First-principles data

| Compound | Space group | Functional | Result |
|---|---|---|---|
| C$_{12}$H$_{14}$N$_{2}$NiO$_{4}$ | C2/c | r2SCAN+rVV10 | elastic constant C$_{46}$ 4.4 GPa |
| TiNiRhCu | Pmmm | r²SCAN | elastic constant C$_{11}$ 292 GPa; elastic constant C$_{12}$ 184 GPa; elastic constant C$_{13}$ 163 GPa; elastic constant C$_{22}$ 302 GPa; elastic constant C$_{23}$ 141 GPa; elastic constant C$_{33}$ 302 GPa |
| ScCuAl$_{2}$ | Cmcm | r²SCAN | elastic constant C$_{44}$ 69.5 GPa; elastic constant C$_{55}$ 111 GPa; elastic constant C$_{66}$ 62.9 GPa |
| Ag$_{2}$In$_{2}$TeS$_{3}$ | C2 | r2SCAN+rVV10 and r2SCAN | elastic constant C$_{11}$ 74.2 GPa; elastic constant C$_{12}$ 49.0 GPa; elastic constant C$_{13}$ 44.5 GPa; elastic constant C$_{22}$ 63.0 GPa; elastic constant C$_{23}$ 50.7 GPa; elastic constant C$_{33}$ 75.3 GPa |